First-principles data

1. In4PAs3 in R-3m, rhombohedral: MACE-MPA-0 (machine-learned potential) volume of the conventional unit cell (hexagonal axes) 547.8 Å³, number of formula units Z 3, volume per atom 22.82 Å³
2. Mn3AuZn2 in Cmmm: MACE-MPA-0 (machine-learned potential) cell volume V (Z = 2) 176.6 Å³, volume per atom 14.72 Å³
3. layered lithium nickel oxide in R-3m, rhombohedral: SevenNet-0 (machine-learned potential) volume of the unit cell (hexagonal axes, 12 atoms) 104.7 Å³, volume per atom 8.728 Å³
4. Pd2Ir2GeSi in P-6m2, hexagonal: MACE-MPA-0 (machine-learned potential) unit cell volume (6 atoms) 85.46 Å³, volume per atom 14.24 Å³